| compound | symmetry | system | method | remark | result | expt. |
|---|---|---|---|---|---|---|
| Ba8SrSb6 | R-3 | - | r2SCAN+rVV10 | - | Ba–Sb nearest-neighbor distance 3.43 angstrom; Sr–Sb nearest-neighbor distance 3.67 angstrom | - |
| HfZrNi4 | F-43m | - | PBEsol+DMFT | - | maximum dynamically screened moment of a d shell in the paramagnetic state 0.050 Bohr magnetons; largest unscreened (instantaneous) d-shell local moment 1.050 Bohr magnetons; quasiparticle mass enhancement 1.195 | - |
| RuBr2Cl2 | Cmmm | - | HSE06 hybrid DFT | - | computed minimum direct energy gap 1.90 eV | - |
| BaHfIrAl | F-43m | - | HSE03 | - | computed VBM–CBM gap 0.38 eV | - |
| ordered Hf0.2Ti0.8S2 | C2/m | (001) plane strained biaxially by +0.8% | r2SCAN+rVV10 | without LO-TO splitting | highest optical phonon frequency at Γ 371 1/cm | - |
| LaTa2Ni9 | R-3m | - | r2SCAN meta-GGA | - | average La Bader charge 1.34 e; average Ta Bader charge 1.16 e; average Ni Bader charge -0.41 e | - |
| Ni5Ga | C2/m | - | r2SCAN meta-GGA | - | resistivity × MFP, worst axis 9.17 ×10⁻¹⁶ Ω m²; current spin polarization 55 % | - |
| AgTaTe4 | P-1 | - | r2SCAN+rVV10 | - | silver electric field gradient (Vzz) -9.62 ×10²¹ V/m²; quadrupole asymmetry parameter for silver 0.80; tantalum electric field gradient (Vzz) -9.15 ×10²¹ V/m²; quadrupole asymmetry parameter for tantalum 0.71; Ta NQCC (absolute value) 702 MHz; max. NQR freq. (Ta) 142 MHz | - |
| Y4P2Te | R-3m | - | r2SCAN+rVV10 | - | layer thickness d (between outermost atomic centres) 10.14 angstrom; monolayer strain on release from the crystal -0.2 %; basal spacing of the crystal 13.32 angstrom; nearest atom-pair distance across the interlayer gap 3.84 angstrom | - |
| C30H36S4 | P-1 | - | r2SCAN+rVV10 shifted to the HSE06 gap | - | refractive index (589 nm, 38° from c) 1.63; index of refraction at 589 nm along a principal axis tilted 8° from b 2.13; RI at 589 nm (vibration direction 39° from a) 3.45 | - |
| amorphous Ge49In19Te32 | - | - | r2SCAN+rVV10 | a learned potential made the glass; this method failed its lab check; its conductivities tend to be low | harmonic (Allen-Feldman) thermal conductivity at 600 K 0.197 W/(m K) | - |
| Mo3B2 | P4/mbm | - | r2SCAN+DMFT at 600 K with a fixed double counting | - | relative DMFT spectral weight of the magnetic ions at the poorer gap edge (taken as 0 for no gap or a gap set by a wide band) 0.00 % | - |
| Ti5Si3 on Si(110), with segregated Pt | - | - | r2SCAN meta-GGA | - | interfacial energy σ 0.15 J/m2 | - |
| In2NiCu | P4/mmm | with the lattice vectors of Mg2NiCu | HSE06 hybrid DFT | - | computed VBM–CBM gap 0.00 eV | - |
| HgCd2F6 | P42/mnm | - | HSE06 hybrid DFT | - | computed VBM–CBM gap 3.77 eV | - |
| Mg2NiIn3 | Cmcm | - | r2SCAN meta-GGA | - | resistivity × MFP, worst axis 31.0 ×10⁻¹⁶ Ω m² | - |
| Y4PdAg | F-43m | - | r2SCAN meta-GGA | - | V/N 26.1 A^3/atom | - |
| Zr2ZnN | P63/mmc | - | r2SCAN meta-GGA | - | rms group velocity of electrons at the Fermi energy 4.85 10⁵ m/s; ωp,a 4.21 eV; plasma frequency ωp along b 4.21 eV; ωp (E ∥ c) 2.64 eV | - |
| VMoO5 | Cm | - | r2SCAN+U | - | b-axis hole effective mass 1.5 m_e; hole mass 3° off the c-axis 5.6 m_e | - |
| Tl4NpO5 | I4/m | - | r2SCAN meta-GGA | - | electron band mass 3.80 m_e | - |
| P63/mmc Mg(0001) on Fm-3m LaN(100) | - | - | r2SCAN+rVV10 | - | minimum interfacial distance 2.12 angstrom; interface dipole (ID) 1.51 eV | - |
| NaTaF6 | Fm-3m | - | DFT-LDA | doubtful | direction-averaged hole mass mh (harmonic mean) 4.858 m_e | - |
| BaLaCuTe2Se | Cmcm | - | HSE06 + SOC | - | S (undoped, 600 K) -223 μV K⁻¹; S (undoped, 900 K) -173 μV K⁻¹ | - |
| Sr4Mg3Zn | P4/mmm | - | r2SCAN meta-GGA | - | compression modulus 22 GPa | - |
| B2 RuAl | Pm-3m | - | r2SCAN meta-GGA | - | stiffness matrix element C11 347 GPa; stiffness matrix element C12 160 GPa; stiffness matrix element C44 134 GPa | - |
| Sc8CoAu2 | C2/m | - | r2SCAN meta-GGA | - | magnitude of the Co spin magnetic moment with spin-orbit coupling 1.25 Bohr magnetons; net spin magnetisation including spin-orbit coupling 0.98 μB per formula unit | - |
| Na2InVCl6 | P1 | - | r2SCAN+U+rVV10 | - | electron band mass 5.30 m_e | - |
| MnAg2Au6 | C2/m | - | r2SCAN meta-GGA | - | net magnetization 0.33 T; spin polarization of the density of states at the Fermi level -4 % | - |
| BaAuGe | P213 | - | r2SCAN meta-GGA | - | N(EF) with SOC 0.30 per eV per atom | - |
| Y4Pd3PtBi4 | P-43m | - | HSE06 hybrid DFT | - | shear modulus (VRH average) 44.26 GPa; polycrystalline Young's modulus (Hill) 113.7 GPa; second-order elastic constant C11 142.1 GPa; second-order elastic constant C12 60.59 GPa; second-order elastic constant C44 46.74 GPa; Poisson's ratio (Voigt–Reuss–Hill average) 0.284 | - |
| Ba2YAg5Se6 | C2/m | - | r2SCAN+rVV10 | - | barium electric field gradient (Vzz) 2.67 ×10²¹ V/m²; quadrupole asymmetry parameter for barium 0.40; Ba NQCC (absolute value) 15.2 MHz; max. NQR freq. (Ba) 7.81 MHz; yttrium electric field gradient (Vzz) 2.37 ×10²¹ V/m²; quadrupole asymmetry parameter for yttrium 0.38 | - |
| Sc2Al | P63/mmc | - | r2SCANh | - | lattice parameter along the a axis 4.893 angstrom; unit-cell edge length c 6.160 angstrom | a = 4.888, c = 6.166 Å (Ni2In type, powder, X-ray diffraction) |